Calculated properties

Crystal  Space group  Case  Method  Result
LaYNb<sub>2</sub>O<sub>8</sub>  I-4  -  SevenNet-0+D3(BJ) (machine-learned potential)  lowest zone-centre optic mode frequency (negative when imaginary) 89.31 cm^-1
LiLa2RuO6  C2/m  -  SevenNet-l3i5 (machine-learned potential)  lowest zone-centre optic mode frequency (negative when imaginary) 71.03 cm^-1
CaTiTeO6  P312  -  SevenNet-0 (machine-learned potential)  lowest zone-centre optic mode frequency (negative when imaginary) 96.94 cm^-1
Mn<sub>2</sub>InGa  P4/mmm  -  HISS  lowest zone-centre optic mode frequency (negative when imaginary) 73.09 cm^-1
Fe<sub>8</sub>Co<sub>2</sub>InSn  I4/mmm  -  r²SCAN  lowest zone-centre optic mode frequency (negative when imaginary) 95.23 cm^-1
Zr<sub>4</sub>InO<sub>2</sub>Se  P-6m2  -  GGA-PBEsol  lowest zone-centre optic mode frequency (negative when imaginary) 72.10 cm^-1; ρ<sub>ph</sub>(300 K) in the ab plane 105.2 μΩ·cm; c-axis resistivity due to electron-phonon scattering at 300 K 161.5 μΩ·cm; 300 K electron mean free path 1.547 nm
HfW<sub>2</sub>Si<sub>2</sub>C<sub>5</sub>  R3m  -  r²SCAN  lowest zone-centre optic mode frequency (negative when imaginary) 19.56 cm^-1
HfMo3S6Te2  P3m1  -  rVV10  lowest zone-centre optic mode frequency (negative when imaginary) 13.50 cm^-1
YZnPO  R-3m  +4.5% shear strain between [1-100] and [11-20]  HSE06  lowest zone-centre optic mode frequency (negative when imaginary) 90.77 cm^-1
SrZnSi  P63/mmc  on the lattice of BaZnSi  MACE-MPA-0 (machine-learned potential)  lowest zone-centre optic mode frequency (negative when imaginary) 66.02 cm^-1
RuCo<sub>2</sub>Ga<sub>3</sub>  P4/mmm  -  HSE06  lowest zone-centre optic mode frequency (negative when imaginary) 107.8 cm^-1
Zr2NiIn  P4/mmm  -  HSE06  lowest zone-centre optic mode frequency (negative when imaginary) 89.85 cm^-1
LaPdCuGa  R3m  -  GGA-PBEsol  lowest zone-centre optic mode frequency (negative when imaginary) 69.68 cm^-1; ρ<sub>ph</sub>(300 K) in the ab plane 25.60 μΩ·cm; c-axis resistivity due to electron-phonon scattering at 300 K 101.9 μΩ·cm; e-ph coupling constant 0.677; 300 K electron mean free path 4.073 nm
famatinite Cu<sub>3</sub>SbS<sub>4</sub>  -  -  optB88-vdW  lowest zone-centre optic mode frequency (negative when imaginary) 61.42 cm^-1
TiNbRu<sub>3</sub>Ga  Amm2  -  PET-OMat-S (machine-learned potential)  lowest zone-centre optic mode frequency (negative when imaginary) 120.3 cm^-1
Ta2SiC  P63/mmc  -  GGA-PBEsol  lowest zone-centre optic mode frequency (negative when imaginary) 84.02 cm^-1; ρ<sub>ph</sub>(300 K) in the ab plane 17.23 μΩ·cm; c-axis resistivity due to electron-phonon scattering at 300 K 12.65 μΩ·cm; e-ph coupling constant 0.350; 300 K electron mean free path 9.882 nm
NaCuSe  Cmcm  -  r2SCAN+D3(BJ)-ATM  lowest zone-centre optic mode frequency (negative when imaginary) 48.03 cm^-1; direction-averaged optical dielectric constant 5.778; orientationally averaged refractive index in the long-wavelength limit 2.404
MnAu<sub>2</sub>Ga  Fm-3m  -1.2% uniaxial strain along [110]  GGA-PBEsol  lowest zone-centre optic mode frequency (negative when imaginary) 78.67 cm^-1
Ca<sub>3</sub>NF<sub>3</sub>  P2<sub>1</sub>/m  -  HSE06  lowest zone-centre optic mode frequency (negative when imaginary) 71.23 cm^-1
Na4ZnAs2  R-3m  -1.6% biaxial strain in the (0001) plane  HSE06  lowest zone-centre optic mode frequency (negative when imaginary) 40.21 cm^-1
ZrTiAu  I4mm  -  GGA-PBEsol  lowest zone-centre optic mode frequency (negative when imaginary) 111.4 cm^-1; ρ<sub>ph</sub>(300 K) in the ab plane 26.57 μΩ·cm; c-axis resistivity due to electron-phonon scattering at 300 K 24.32 μΩ·cm; e-ph coupling constant 0.243; 300 K electron mean free path 8.100 nm
Cs<sub>2</sub>RbIrO<sub>6</sub>  Fm-3m  -  r²SCAN  lowest zone-centre optic mode frequency (negative when imaginary) 50.83 cm^-1
NbCo<sub>2</sub>Cu  Fm-3m  +0.75% biaxial strain in the (001) plane  PET-OMAD-S (machine-learned potential)  lowest zone-centre optic mode frequency (negative when imaginary) 194.1 cm^-1
Ca<sub>6</sub>MgCd<sub>3</sub>Ga<sub>2</sub>  I4mm  -  GGA-PBEsol  lowest zone-centre optic mode frequency (negative when imaginary) 47.31 cm^-1